GAM gives a thin (010)-oriented layer of Ti₃Ir₂NiIn₂Al (thickness ≈ 13 Å, indices referred to the ordered cell) (remark: doubtful: the average over energy may be far from the value at the Fermi level itself, and can even change the other way) a density of states N(E) averaged over approximately EF ± 0.2 eV of 0.855 states/eV per atom.
r2SCAN predicts that Co₃Al₂Si₃O₁₂ garnet has an isotropic shear modulus of 94.4 GPa, an aggregate Young's modulus of 242 GPa, an isotropic Poisson's ratio of 0.285, an elastic stiffness coefficient c11 of 318 GPa, an elastic stiffness coefficient c12 of 122 GPa and an elastic stiffness coefficient c13 of 122 GPa.
r2SCAN gives cubic Ti₂VW intermetallic (space group F4̄3m) a mean Bader basin volume V_Bader of Ti of 11.4 Å3, a mean Bader basin volume V_Bader of V of 13.3 Å3 and a mean Bader basin volume V_Bader of W of 26.8 Å3.
r2SCAN+rVV10 gives cubic Si(100)/cubic K₂Pt(111) a work of interfacial separation of 1.71 J/m^2, a shortest nearest-neighbor distance across the interface of 2.27 Å and an interface dipole potential step ΔV of 3.27 eV.